Simulation summary

1. Hg<sub>8</sub>SSe<sub>3</sub>Te<sub>4</sub> (space group C2, no. 5): PBEsol unit cell volume 998.7 Å³, number of formula units Z 2, volume per atom 31.21 Å³
2. TiNi<sub>6</sub>Si<sub>4</sub> (titanium nickel silicide) (space group P-6m2, no. 187): r²SCAN+rVV10 unit cell volume (Z = 1) 128.1 Å³
3. TeCl4 (space group C2/c): r²SCAN+rVV10 unit cell volume 2333 Å³, number of atoms in the cell 80
4. Ca<sub>5</sub>Nb<sub>4</sub>O<sub>15</sub> (calcium niobium oxide) (space group P-3m1, no. 164): r²SCAN unit cell volume (Z = 1) 304.3 Å³
5. Cs2AgInCl6 double perovskite (space group Fm-3m): PBE unit cell volume 1209 Å³, number of atoms in the cell 40
6. wurtzite aluminium antimonide: PET-OMAD-S+D3(BJ) (machine-learned potential) unit cell volume 112.6 Å³, number of formula units Z 2
7. FrCoF<sub>6</sub> (francium cobalt fluoride) (space group R-3, no. 148): r²SCAN (remark: doubtful: two programs disagree under PBEsol) unit cell volume (hexagonal axes) 407.0 Å³, number of formula units Z 3
8. intermetallic AlAg (space group R-3m, no. 166): PBE unit cell volume (hexagonal axes, Z = 3) 101.8 Å³, volume per atom 16.97 Å³
9. calcium dichloride (space group Pnma, no. 62): PBEsol unit cell volume (12 atoms) 348.3 Å³
10. Ti<sub>3</sub>Ta<sub>2</sub>MoB<sub>4</sub> (titanium tantalum molybdenum boride) (space group P2/m, no. 10): r²SCAN unit cell volume (10 atoms) 118.7 Å³
11. 3R-TaSe2 (space group R3m): rVV10 unit cell volume (hexagonal axes, Z = 3) 205.7 Å³, volume per atom 22.86 Å³
12. MoZr3N4 (space group P-6m2): r²SCAN unit cell volume 91.92 Å³, number of formula units Z 1